Computed values

trigonal Ba3Mg2Cu2As4 (space group P-3m1, no. 164) by PET-OMat-S+D3(BJ) (machine-learned potential) -> cell volume V (Z = 1) 279.3 Å³
monoclinic TiV2WO10 (space group Pc, no. 7) by r2SCAN meta-GGA -> cell volume V (28 atoms) 432.6 Å³
tetragonal NbO(PO4) (niobium oxide phosphate) (space group P4/n, no. 85) by r2SCAN meta-GGA -> cell volume V 169.0 Å³, number of atoms in the cell 14, volume per atom 12.07 Å³
trigonal CaBe2P2 (space group P-3m1, no. 164) by PET-OMAD-S (machine-learned potential) -> cell volume V (5 atoms) 78.06 Å³
cubic SiS2 (silicon(IV) sulfide) (space group Pa-3, no. 205) by PBE+D3(BJ) -> cell volume V (12 atoms) 183.3 Å³
Lu8Y7ScO24 (space group P-3m1) by r2SCAN0 -> cell volume V (Z = 1) 574.0 Å³
tetragonal BaAl2SnO6 (space group I-42m, no. 121) by SevenNet-l3i5 (machine-learned potential) -> cell volume V 225.6 Å³, number of formula units Z 2, volume per atom 11.28 Å³
tetragonal HfSnO4 (space group P-4m2, no. 115) by PET-MAD-S 1.6 (machine-learned potential) -> cell volume V 67.99 Å³, number of formula units Z 1
KNaCl2 (space group I41/amd) by r2SCAN+rVV10 -> cell volume V (16 atoms) 419.8 Å³
Rb2ZnSeS (space group P21/m) by r2SCAN+rVV10 -> cell volume V (10 atoms) 323.1 Å³
orthorhombic CuO (copper monoxide) (space group Cmce, no. 64) by DFT (PBEsol) -> cell volume V 161.2 Å³, number of formula units Z 8
Ge5C2F2 (space group P-1) by r2SCAN+rVV10 -> cell volume V (72 atoms) 1343 Å³
monoclinic InAu7O4 (space group C2/m, no. 12) by DFT (PBE) -> cell volume V (Z = 2) 468.9 Å³, volume per atom 19.54 Å³
rhombohedral Sr3SnS4 (space group R-3m, no. 166) by r2SCAN meta-GGA -> cell volume V (hexagonal axes) 649.0 Å³, number of atoms in the cell 24, volume per atom 27.04 Å³
tetragonal InTe (indium(II) telluride) (space group I4/mcm, no. 140) by MACE-MPA-0 (machine-learned potential) -> cell volume V (16 atoms) 541.7 Å³
GaPbTe (space group R-3m) by r2SCAN+rVV10 -> cell volume V (hexagonal axes, 18 atoms) 574.8 Å³, volume per atom 31.94 Å³
rhombohedral ZrP2S6 (space group R3, no. 146) by r2SCAN+rVV10 -> cell volume V (hexagonal axes, Z = 3) 637.5 Å³, volume per atom 23.61 Å³
monoclinic CsRb3K2Tl2Te4 (space group Pm, no. 6) by DFT (PBEsol) -> cell volume V 539.9 Å³, number of atoms in the cell 12
tetragonal Au2GaBS4 (space group I-4, no. 82) by r2SCAN+D4 -> cell volume V 292.3 Å³, number of atoms in the cell 16, volume per atom 18.27 Å³
orthorhombic In4P3Sb (space group Pmm2, no. 25) by DFT-LDA -> cell volume V 213.7 Å³, number of atoms in the cell 8, volume per atom 26.71 Å³
cubic Y3InO6 (space group Ia-3, no. 206) by HSE06 hybrid DFT -> cell volume V (80 atoms) 1154 Å³, volume per atom 14.42 Å³
YZn2Si (space group Amm2) by r2SCAN+SOC -> cell volume V (16 atoms) 286.2 Å³
In5SbAlN7 (space group R3m) by DFT (PBEsol) -> cell volume V (hexagonal axes) 518.4 Å³, number of atoms in the cell 42, volume per atom 12.34 Å³
rhombohedral Li4BaSb2 (space group R-3m, no. 166) by DFT (PBEsol) -> cell volume V (hexagonal axes) 502.3 Å³, number of formula units Z 3
monoclinic Hf2ZrS2Se4 (space group Cm, no. 8) by PBE+D3(BJ) -> cell volume V 421.6 Å³, number of formula units Z 2, volume per atom 23.42 Å³
tetragonal Rh2NbGa (space group I4/mmm, no. 139) by DFT (PBEsol) -> cell volume V 115.8 Å³, number of atoms in the cell 8
tetragonal CsRbBa2Cl6 (space group P4/mmm, no. 123) by DFT (PBEsol) -> cell volume V 416.1 Å³, number of formula units Z 1
full-Heusler Co2FeAl by DFT (PBE) -> cell volume V 184.9 Å³, number of atoms in the cell 16
orthorhombic W3MoC4 (space group Cmm2, no. 35) by DFT (PBEsol) -> cell volume V (16 atoms) 164.1 Å³
trigonal Hf2VCN2 (space group P3m1, no. 156) by DFT (PBE) -> cell volume V (Z = 1) 65.90 Å³
hexagonal BaPd2Au3 (space group P6/mmm, no. 191) by r2SCAN meta-GGA -> cell volume V (Z = 1) 125.0 Å³
rhombohedral LiCaTiTaO6 (space group R3, no. 146) by r2SCAN meta-GGA -> cell volume V (hexagonal axes, Z = 3) 337.2 Å³, volume per atom 11.24 Å³